amorphous Si57Sc23Al11La9 oxynitride with 31% N was studied in a learned potential, where its density equals 3.350 g/cm³, its number density equals 78.329 atoms/nm³ and its mean coordination of the cations equals 4.698.
Within HSE06, C16H18Br2N2NiO2S4 [P-1, No. 2] is found to have a calculated band gap of 2.94 eV.
Within r²SCAN, strontium calcium tungsten oxide (SrCa2WO6) [R3, No. 146] is found to have a mean on site force constant (Sr) of 145 N/m, a mean on site force constant (Ca) of 139 N/m, a mean on site force constant (W) of 601 N/m and a mean on site force constant (O) of 195 N/m.
Pt6Zn3Al2Ga [Cmmm] was studied in PBEsol, where its density of states within about 0.4 eV of the Fermi level equals 0.256 states/eV per atom, its shear modulus (Hill average) equals 73.74 GPa, its Young's modulus (Hill average) equals 197.1 GPa, its Poisson's ratio (Hill average) equals 0.337, its longitudinal speed of sound in a polycrystal equals 4.532 km/s and its transverse speed of sound in a polycrystal equals 2.250 km/s.
AgAlS2(101)/Rb2HgO2(001) was studied in r²SCAN+rVV10 with HSE06 band edges, where its valence offset (film less substrate) equals -1.15 eV and its conduction offset (film less substrate) equals -1.35 eV.
calcium silver fluoride (CaAg3F12) [R-3c, No. 167] was studied in r²SCAN, where its nearest neighbours (Ag–F) equals 1.89 Å and its nearest neighbours (Ca–F) equals 2.23 Å.
Within Meep, on r²SCAN, Y2B4C [Immm, No. 71] is found to have a wire-grid extinction ratio at 365 nm of 19.4 dB and a wire-grid transmittance at 365 nm of 66 %.
Tl2LiAsF6 [Fm-3m, No. 225] was studied in r²SCAN shifted to the HSE06 gap, where its onset of direct absorption at 10 per μm equals 5.39 eV, its direct absorption at 589 nm equals 0.00 per μm and its efficiency of an ideal solar cell 0.5 μm thick by direct absorption equals 0.0 %.
Y4Rh9Ga5 [R-3m] was studied in r²SCAN, where its states at the Fermi level per eV per atom of its element (Y 4d) equals 0.52, its states at the Fermi level per eV per atom of its element (Rh 4d) equals 0.42, its states at the Fermi level per eV per atom of its element (Ga 4s) equals 0.031 and its states at the Fermi level per eV per atom of its element (Ga 4p) equals 0.31.
Within HSE06, potassium scandium uranium selenide (K2Sc2USe6) [C2/m, No. 12] is found to have a calculated least direct gap of 2.40 eV.
Within G₀W₀@r²SCAN, Th5Ge4Te [Immm] is found to have a lifetime of electrons at 2 eV by G0W0 of 9.5 fs, an inelastic mean free path of electrons at 2 eV by G0W0 of 0.9 nm, an inelastic mean free path of electrons at 5 eV by G0W0 of 0.3 nm, a lifetime of holes at 2 eV by G0W0 of 5.8 fs and an inelastic mean free path of holes at 2 eV by G0W0 of 1.51 nm.
amorphous Hf0.55Zr0.26Ti0.19O2 was studied in r²SCAN+rVV10 (remark: a learned potential made the glass), where its harmonic heat capacity (100 K) equals 0.137 J/(g K), its harmonic heat capacity (150 K) equals 0.210 J/(g K), its harmonic heat capacity (200 K) equals 0.269 J/(g K), its harmonic heat capacity (250 K) equals 0.313 J/(g K), its harmonic heat capacity (300 K) equals 0.345 J/(g K) and its harmonic heat capacity (400 K) equals 0.386 J/(g K).